| formula | space group | case | theory | nitrogen adsorption energy calculated with the RPBE functional [eV] | oxygen adsorption energy calculated with the RPBE functional [eV] | RPBE adsorption energy of N relative to that of O [eV] |
|---|---|---|---|---|---|---|
| alpha-molybdenum disilicide(110) | No. 139 | slab: large | RPBE | -0.82 | -0.58 | -0.236 |
| Ru-Rh compound RuRh₃ | No. 221 | (111) face | RPBE | -0.38 | 0.26 | -0.64 |
| TmNiIr | Imma | (001) surface, slab: large | RPBE | -0.68 | -1.24 | 0.56 |